Reported measurements

According to lab measurements, TiH1.76 has a Sommerfeld coefficient of 4.041 mJ/(mol K²).
According to lab measurements, CePdAl (zero field, 4f part, extrapolated to 0 K) has a Sommerfeld coefficient of 249.9 mJ/(mol K²).
In the laboratory, YbNiSn shows a Sommerfeld coefficient of 300 mJ/(mol K²).
According to lab measurements, Sn (white tin) has a Sommerfeld coefficient of 1.8 mJ/(mol K²).
In the laboratory, Sc shows a Sommerfeld coefficient of 10.4 mJ/(mol K²).
In the laboratory, U(Sn0.6In0.4)3 (low-temperature limit, heavy-electron state) shows a Sommerfeld coefficient of 432 mJ/(mol K²).
In the laboratory, Ti0.5V0.5 (Im-3m, bcc) shows a Sommerfeld coefficient of 10.5 mJ/(mol K²).
In the laboratory, V shows a Sommerfeld coefficient of 9.6 mJ/(mol K²).
According to lab measurements, CePd2In (electronic C/T far above Neel temperature, paramagnetic state) has a Sommerfeld coefficient of 30 mJ/(mol K²).
In the laboratory, YbNi2B2C (approximate, heavy fermion, extrapolated below 2 K) shows a Sommerfeld coefficient of 600 mJ/(mol K²).
According to lab measurements, AuGa2 (Fm-3m, CaF2 type) has a Sommerfeld coefficient of 2.7 mJ/(mol K²).
According to lab measurements, CeAl2 (C/T far below Néel temperature) has a Sommerfeld coefficient of 120 mJ/(mol K²).
According to lab measurements, UPt3 has a Sommerfeld coefficient of 420 mJ/(mol K²).
In the laboratory, PdH0.70 (approximate, 1.2 to 4.2 K) shows a Sommerfeld coefficient of 1.499 mJ/(mol K²).
According to lab measurements, Th has a Sommerfeld coefficient of 4.65 mJ/(mol K²).
According to lab measurements, CeSn2.99 has a Sommerfeld coefficient of 69.8 mJ/(mol K²).